CdTe [P6₄22], p-type conduction
functional: r²SCAN + SOC
remark: The undoped crystal's own electrons and holes change the coefficient by 10 μV/K or more up to 10¹⁹ per cm³ at 900 K, and the second set's often at heavier doping and lower temperature too. Those values hang on the gap, and on giving electrons and holes the same relaxation time. r2SCAN usually makes a gap too narrow. HSE06 gives these bands a gap of 0.81 eV
thermoelectric power at 900 K and a carrier density of 1e+18 cm⁻³: 142 μV K⁻¹
thermoelectric power at 900 K and a carrier density of 1e+19 cm⁻³: 399 μV K⁻¹
thermoelectric power at 900 K and a carrier density of 1e+20 cm⁻³: 217 μV K⁻¹
thermoelectric power at 900 K and a carrier density of 1e+21 cm⁻³: 71 μV K⁻¹

Cu₄Ca₃Ge₄ [Immm]
functional: r2SCAN
bulk modulus K: 75 GPa

Ag₅Ca [F4̄3m]
functional: r2SCAN
plasma frequency: 5.98 eV
RMS Fermi velocity: 8.50 ×10⁵ m/s
λ × ρ_0: 12.9 ×10⁻¹⁶ Ω m²

K2ZrI2Cl4 [I4/mmm]
functional: HSE06
theoretical direct gap E_g^dir: 3.64 eV
theoretical E_gap with SO coupling: 3.40 eV
theoretical lowest direct bandgap including spin-orbit interaction: 3.40 eV

MgCa₃Si₆ [Pm]
functional: HSE06
volume per atom: 24.5 Å³ per atom

Ag₂TmDySe₄ [Cmm2]
functional: r2SCAN
remark: 4f levels left out
E_above_hull: 0.0 meV/atom
ρ: 7.45 g/cm^3

AcLi₂BS₄ [I4̄2m]
functional: r2SCAN
d_NN(B–S): 1.95 Å
d_NN(Li–S): 2.46 Å
d_NN(Ac–S): 3.09 Å

SnCdAg₄ [Amm2]
functional: PBEsol
ρ: 10.06 g/cm^3
energy relative to competing phases: 10 meV/atom
electronic density of states at the Fermi level N(E_F): 0.29 per eV per atom

NbIrAl2 [P4/mmm], 193Ir Mössbauer spectrum
functional: r2SCAN
Ir Mössbauer isomer shift with respect to iridium metal: -0.16 mm/s

Cs3RbCd2F9 [P-3m1]
functional: r2SCAN
average Bader charge of Cs: 0.92 e
average Bader charge of Rb: 0.90 e
average Bader charge of Cd: 1.56 e
average Bader charge of F: -0.76 e

Al₃N₂As [I4̄m2], substitutional Se on the As site (Se_As), doped with 11.1% selenium, biaxially strained by -0.75% in the ordered crystal's own (001) plane
functional: PBEsol
lattice parameter a: 3.395 Å
unit-cell edge length c: 14.24 Å
average distance from the dopant site to its 4 nearest neighbors: 2.401 Å
volume change per atom: 0.043 %

ordered Zr₀.₇₅Ti₀.₂₅O₂ [I4̄2m], +1.6% (001) biaxial strain, out-of-plane dimension fixed
functional: HSE06
average nearest-neighbor distance ⟨d_NN⟩: 1.991 Å
shortest Ti–X distance (X in the first shell): 1.853 Å
longest Ti bond length in the first coordination shell: 1.853 Å